With PBEsol, we obtain for In4AlP2As3 (R3m) a unit cell volume (hexagonal axes) of 779.1 Å³, a number of formula units Z of 3 and a volume per atom of 25.97 Å³.